Formula, Symmetry, Theory, Result
Zn2Mo3O8, P63mc, HSE06+D3, conventional cell volume 278.2 Å³; number of formula units Z 2
BFeTa, P-62m, DFT-r2SCAN, conventional cell volume 98.55 Å³; number of formula units Z 3; volume per atom 10.95 Å³
Fr2H6Hf, P-3m1, PET-MAD-S 1.6+D3(BJ) (machine-learned potential), conventional cell volume 190.0 Å³; number of formula units Z 1
VAuGa2, P4/mmm, DFT-PBEsol, conventional cell volume 59.79 Å³; number of atoms in the cell 4; volume per atom 14.95 Å³
C2TiW, P63/mmc, DFT-r2SCAN, conventional cell volume (Z = 2) 80.80 Å³
ReSTe, F-43m, DFT-PBE, conventional cell volume 1056 Å³; number of atoms in the cell 48
InY2Ag, P4/mmm, DFT-r2SCAN, conventional cell volume (Z = 1) 100.9 Å³; volume per atom 25.23 Å³
O6ScY3, R-3, DFT-r2SCAN, conventional cell volume (hexagonal axes) 848.4 Å³; number of formula units Z 6
LaS2Y, P4/mmm, r2SCAN+rVV10, conventional cell volume 92.75 Å³; number of formula units Z 1
ordered InP0.6As0.4, C2, DFT-HSE06, conventional cell volume 534.2 Å³; number of atoms in the cell 20; volume per atom 26.71 Å³
K4S4Th, C2/m, DFT-PBEsol, conventional cell volume (Z = 2) 581.8 Å³
ErInMg, P-62m, DFT-r2SCAN, conventional cell volume (Z = 3) 222.1 Å³
BiSbSe2Te, Cm, PET-OMAD-S+D3(BJ) (machine-learned potential), conventional cell volume (20 atoms) 545.5 Å³
AlZr4, I4/m, DFT-PBEsol, conventional cell volume (10 atoms) 208.7 Å³
Ba2HLuO5Zr, Pmma, DFT-r2SCAN, conventional cell volume (Z = 2) 303.0 Å³
GaIn2LuN4, P3m1, DFT-r2SCAN, conventional cell volume (Z = 1) 118.4 Å³; volume per atom 14.80 Å³